Calculated properties

compound & space group & case & functional & remark & result \\
\hline
Sr2Ni3O5 & Cmmm & - & PBEsol & - & N(E) within ~0.2 eV of E$_F$ 0.654 states/eV per atom; spin polarisation in the vicinity of the Fermi level -36.98 %; largest local magnetic moment (spin contribution) 0.307 μ_B \\
SrCaAg2As2 & P-3m1 & - & HSEsol & - & volume 22.9 Å³ per atom \\
non-crystalline Zr$_{73}$W$_5$Si$_{22}$ (at.%) & - & - & r2SCAN & a learned potential made the glass & density 6.546 g/cc; average coordination number 11.987; bond length (mean) 3.096 angstrom; E$_{form}$ -0.316 eV atom⁻¹ \\
ZrRuSn & No. 189 & - & HSE06 & doubtful: it includes the strain energy of another functional's geometry & formation enthalpy -0.72 eV atom⁻¹ \\
SiPN$_3$ & No. 4 & - & r2SCAN & - & electron DOS effective mass 2.4 m₀; CB effective density of states at 300 K 9.4e+19 per cm³; energy separation to the next conduction band 0.00 eV; effective mass of holes 1.9 m₀; valence band DOS mass 3.5 m₀; effective density of states for holes at T = 300 K 1.6e+20 per cm³ \\
Cs2BaZn2Se4 & C2/m & - & BEEF-vdW & - & G$_{VRH}$ 10.53 GPa; Hill Young's modulus E$_H$ 26.40 GPa; Poisson's ratio (Voigt–Reuss–Hill average) 0.254; v$_L$ (polycrystal) 2.670 km/s; transverse elastic wave velocity in the polycrystal 1.533 km/s \\
PtS & No. 84 & - & r2SCAN & - & energy separation between the two highest valence bands 0.00 eV \\
AgCsO & I4/mmm & Sm-on-Ag substitution & r²SCAN+rVV10 with HSE06 band edges & further charges may be stable & unpaired electron count excluding 4f shells at charge +2 0.00; unpaired electron count excluding 4f shells at charge +1 1; unpaired electron count excluding 4f shells at charge 0 0.00 \\
ordered Cd$_{0.6}$Hg$_{0.4}$S & No. 44 & - & PBEsol & - & formation enthalpy -0.45 eV atom⁻¹ \\
rhombohedral Sb(0001) on cubic AlP(110) & - & - & r²SCAN+rVV10 & this method failed a lab check: work of separation & W$_{sep}$ 0.458 J m-2 \\
Mg$_2$InPN$_4$ & No. 31 & antisite In on the N sublattice (InN), 4b lattice site, (x, y, z) = (0.21, 0.82, 0.1), host decomposition phases as chemical reservoirs & r²SCAN with HSE06 band edges & further charges may be stable & ΔE$_f$(q = +2) with the Fermi energy at the VBM 2.73 eV; ΔE$_f$(q = +1) with the Fermi energy at the VBM 5.03 eV; ΔE$_f$(q = 0) with the Fermi energy at the VBM 7.43 eV; ΔE$_f$(q = -1) with the Fermi energy at the VBM 10.53 eV; ΔE$_f$(q = -2) with the Fermi energy at the VBM 14.51 eV \\
C$_8$H$_5$N$_4$NaO$_4$ & No. 2 & - & r²SCAN+rVV10 & - & ⟨q$_{Bader}$⟩(Na) 0.90 e; ⟨q$_{Bader}$⟩(C) 0.78 e; ⟨q$_{Bader}$⟩(O) -1.24 e; ⟨q$_{Bader}$⟩(N) -1.29 e; ⟨q$_{Bader}$⟩(H) 0.60 e \\
rhombohedral Al$_4$C$_3$ & - & -1.5% biaxial strain parallel to (11$\bar{2}$0) & HSE06 & - & calculated lowest direct bandgap 2.876 eV \\
RaPb$_3$O$_4$ & No. 190 & - & HSE06 & - & calculated energy band gap 2.94 eV \\
Fe$_8$Zn & No. 139 & - & PET-OMat-S (machine-learned potential) & - & formation enthalpy 0.03 eV atom⁻¹ \\
Mg$_5$AgIn$_4$ & No. 123 & - & r2SCAN & - & shear modulus 10.9 GPa; Young's modulus of elasticity 30.5 GPa; transverse contraction ratio 0.40; density 5.24 g/cc; incompressibility K 48.9 GPa; A$_U$ 8.7 \\